{"formula": "F₂O₃Te₂", "sg": "P1̄", "case": "Hᵢ, in the growth that favours it most", "xc": "r²SCAN+rVV10 with HSE06 band edges", "formation energy with Fermi level at valence band top (charge +1) [eV]": -2.07, "formation energy with Fermi level at valence band top (charge 0) [eV]": 1.28, "formation energy with Fermi level at valence band top (charge -1) [eV]": 5.05}
{"formula": "2H-BaNiO₃", "case": "Co_Ni, in the growth that favours it most", "xc": "r²SCAN with HSE06 band edges", "formation energy with Fermi level at valence band top (charge +1) [eV]": -1.26, "formation energy with Fermi level at valence band top (charge 0) [eV]": 0.06, "formation energy with Fermi level at valence band top (charge -1) [eV]": 2.19}
{"formula": "half-Heusler ScPdSb", "sg": "F-43m", "case": "Sc vacancy, in the growth that favours it most", "xc": "r²SCAN with HSE06 band edges", "remark": "further charges may be stable", "formation energy with Fermi level at valence band top (charge -2) [eV]": 1.18, "formation energy with Fermi level at valence band top (charge -3) [eV]": 1.19}
{"formula": "Bi₂Ge₂S₅", "sg": "P3̄m1", "case": "V_Bi, in the growth that favours it most", "xc": "r²SCAN+rVV10 with HSE06 band edges", "remark": "further charges may be stable; By its imaginary polar vibration the perfect crystal would distort at 0 K, and these numbers are for the undistorted form", "formation energy with Fermi level at valence band top (charge +1) [eV]": 1.01, "formation energy with Fermi level at valence band top (charge -3) [eV]": 1.10}
{"formula": "La₂O₇Zr₂ pyrochlore", "case": "F_O, site 48f at 0.42 0.12 0.12, in the growth that favours it most", "xc": "r²SCAN with HSE06 band edges", "formation energy with Fermi level at valence band top (charge +1) [eV]": -4.14}
{"formula": "rock-salt BaS", "case": "K_Ba, in the growth that favours it most", "xc": "r²SCAN+rVV10 with HSE06 band edges", "remark": "further charges may be stable", "formation energy with Fermi level at valence band top (charge +1) [eV]": 1.24, "formation energy with Fermi level at valence band top (charge 0) [eV]": 1.11, "formation energy with Fermi level at valence band top (charge -1) [eV]": 1.59}
{"formula": "orthorhombic-I ZrO2", "sg": "Pbca", "case": "Al on Zr's site, in the growth that favours it most", "xc": "r²SCAN with HSE06 band edges", "formation energy with Fermi level at valence band top (charge +2) [eV]": 0.39, "formation energy with Fermi level at valence band top (charge +1) [eV]": 1.42, "formation energy with Fermi level at valence band top (charge 0) [eV]": 3.13, "formation energy with Fermi level at valence band top (charge -1) [eV]": 4.23}
{"formula": "As₄CdIn₄S", "sg": "R3m", "case": "Cd_In, site 3a at 0 0 0.4, in the growth that favours it most", "xc": "r²SCAN+rVV10 with HSE06 band edges", "formation energy with Fermi level at valence band top (charge 0) [eV]": 0.43, "formation energy with Fermi level at valence band top (charge -1) [eV]": 0.46}
{"formula": "Er₂MgSe₄", "sg": "Fd3̄m", "case": "Br_Se, in the growth that favours it most", "xc": "r²SCAN+rVV10 with HSE06 band edges", "formation energy with Fermi level at valence band top (charge +1) [eV]": -1.56, "formation energy with Fermi level at valence band top (charge 0) [eV]": 0.59}
{"formula": "Rb₂Te₃", "sg": "Pnma", "case": "As_Te, site 4c at 0.38 0.25 0.17, in the growth that favours it most", "xc": "r²SCAN+rVV10 with HSE06 band edges", "formation energy with Fermi level at valence band top (charge +1) [eV]": 0.41, "formation energy with Fermi level at valence band top (charge 0) [eV]": 0.52, "formation energy with Fermi level at valence band top (charge -1) [eV]": 1.51}
{"formula": "MgHgSe2", "sg": "P3m1", "case": "Li on Hg's site, in the growth that favours it most", "xc": "r²SCAN+rVV10 with HSE06 band edges", "remark": "further charges may be stable", "formation energy with Fermi level at valence band top (charge +1) [eV]": 0.65, "formation energy with Fermi level at valence band top (charge -1) [eV]": 0.87}
{"formula": "CaO₄W", "sg": "I4₁/a", "case": "La_Ca, in the growth that favours it most", "xc": "r²SCAN with HSE06 band edges", "remark": "further charges may be stable", "formation energy with Fermi level at valence band top (charge +1) [eV]": -3.90}
{"formula": "S₂Sn", "sg": "Fd3̄m", "case": "Snᵢ, in the growth that favours it most", "xc": "r²SCAN with HSE06 band edges", "remark": "further charges may be stable", "formation energy with Fermi level at valence band top (charge +4) [eV]": -3.63, "formation energy with Fermi level at valence band top (charge +3) [eV]": -2.70, "formation energy with Fermi level at valence band top (charge +2) [eV]": -2.14}
{"formula": "Bi₃InMo₂O₁₂", "sg": "C2/c", "case": "V_Mo, in the growth that favours it most", "xc": "r²SCAN with HSE06 band edges", "remark": "further charges may be stable", "formation energy with Fermi level at valence band top (charge +1) [eV]": 3.80, "formation energy with Fermi level at valence band top (charge 0) [eV]": 5.67, "formation energy with Fermi level at valence band top (charge -1) [eV]": 7.03, "formation energy with Fermi level at valence band top (charge -2) [eV]": 8.82, "formation energy with Fermi level at valence band top (charge -3) [eV]": 11.29, "formation energy with Fermi level at valence band top (charge -4) [eV]": 13.35}
{"formula": "AgBaS₃Sc", "sg": "Pnma", "case": "Ba_Ag, in the growth that favours it most", "xc": "r²SCAN with HSE06 band edges", "formation energy with Fermi level at valence band top (charge +1) [eV]": 2.78, "formation energy with Fermi level at valence band top (charge 0) [eV]": 4.62}
{"formula": "Cd₇Te₈Zn", "sg": "F4̄3m", "case": "V_Te, site 16e at 0.38 0.38 0.38, in the growth that favours it most", "xc": "r²SCAN+rVV10 with HSE06 band edges", "remark": "further charges may be stable", "formation energy with Fermi level at valence band top (charge +2) [eV]": 0.30, "formation energy with Fermi level at valence band top (charge +1) [eV]": 1.50, "formation energy with Fermi level at valence band top (charge 0) [eV]": 1.77}